Simulation summary

Crystal & Symmetry & Case & Functional & Remark & Conduction-band effective mass [m0] \\
\hline
Ag$_{2}$O$_{5}$Se & #58 & - & DFT-r2SCAN & - & 1.90 \\
BiAgCa$_{2}$Se$_{4}$ & #10 & - & DFT-PBEsol & doubtful & 0.24 \\
CdI$_{2}$Cl & #5 & - & DFT-HSE06 & doubtful & 1.33 \\
Al$_{6}$P$_{3}$SbAs$_{2}$ & #8 & - & DFT-HSE06 & doubtful & 0.32 \\
Ga$_{5}$N$_{2}$P$_{2}$As & #5 & C2-type ordering & DFT-r2SCAN & - & 0.11 \\
BiLiCs$_{2}$Cl$_{6}$ & #225 & - & r²SCAN+rVV10 & - & 0.77 \\
CsKCdBr4 & P21/m & - & r²SCAN+rVV10 & - & 0.45 \\
CdZn4STe4 & Imm2 & - & r²SCAN+rVV10 & - & 0.12 \\
CuCeLiS$_{3}$ & #11 & - & DFT-r2SCAN & - & 40.00 \\
ZnN$_{6}$ & #5 & external pressure of 6 GPa & DFT (LDA) & - & 0.90 \\
RhMgRbCl$_{6}$ & #149 & - & r²SCAN+rVV10 & - & 9.60 \\
Tl$_{3}$YB$_{2}$O$_{6}$ & #164 & - & DFT-r2SCAN & - & 0.85 \\
ZrTeSe$_{4}$ & #10 & - & DFT (LDA) & doubtful & 0.19 \\
YKCs$_{2}$Br$_{6}$ & #14 & - & r²SCAN+rVV10 & - & 3.00 \\
In$_{2}$YNaCl$_{6}$ & #146 & - & DFT-PBEsol & - & 1.02 \\
Sc$_{3}$B$_{2}$N$_{5}$ & #119 & - & DFT-PBEsol & - & 0.66 \\
SnTl$_{2}$Cl$_{2}$F$_{2}$ & #139 & - & r²SCAN+rVV10 & - & 0.73 \\
MnCa$_{5}$Br$_{12}$ & #12 & - & r²SCAN+U+rVV10 & - & 2.70 \\
LaRbSeS & #160 & - & r²SCAN+rVV10 & - & 0.67 \\
Rb2CaBe2Se4 & C2/m & - & r²SCAN+rVV10 & - & 0.46 \\
ordered Rb$_{2}$Se$_{0.5}$S$_{2.5}$ & #8 & - & r²SCAN+D4 & - & 0.61 \\
CaHf4(PO4)6 & R-3 & - & DFT-r2SCAN & - & 10.00 \\
GaBP$_{2}$ & #160 & - & DFT (LDA) & doubtful: the gap is so narrow that the bands may be inverted & 0.31 \\
C10H10O4 & P21/c & - & r²SCAN+rVV10 & - & 3.00 \\
CoBaOS & #63 & - & DFT-r2SCAN & - & 2.20 \\
Zn$_{2}$BeMnO$_{4}$ & #121 & - & DFT-r2SCAN & - & 0.27 \\
TlYSe2 & R-3m & - & r²SCAN+rVV10 & - & 0.79 \\
LuGaB2O6 & R-3 & +3% biaxial strain in the (0001) plane, other dimensions held & DFT-r2SCAN & - & 0.56 \\
Sr4SeTe2S & Cmmm & - & DFT-r2SCAN & - & 0.36 \\
C10H6I6N2O2 & P-1 & - & rVV10 & doubtful & 3.57 \\